Formula & Space group & Theory & Remark & Result \\
\hline
AuAsS & Pca21 & HSE06 + SOC & - & undoped Seebeck coefficient α at 600 K (scattering rate ∝ DOS) -485 μV/K; undoped Seebeck coefficient α at 900 K (scattering rate ∝ DOS) -288 μV/K \\
NaCr3O8 & C2/m & r2SCAN+U & - & average second-order on-site IFC of Na atoms 40 N/m; average second-order on-site IFC of Cr atoms 757 N/m; average second-order on-site IFC of O atoms 276 N/m \\
ZnSe(110) on a Gd2Ti2O7(110) substrate & - & r2SCAN+rVV10 & - & work per unit area to separate the interface into two free surfaces 0.506 J/m2; smallest cross-interface atomic separation 1.95 Å; interfacial dipole energy 1.27 eV \\
TiSi2 on BP(110) & - & r2SCAN with HSE06 band edges & this method failed a lab check: a barrier's change between two contacts on one III–V crystal; this method failed a lab check: a barrier's change between two nitrides or other such compounds on Si or Ge & ΦBn 1.16 eV; ΦBp 0.78 eV \\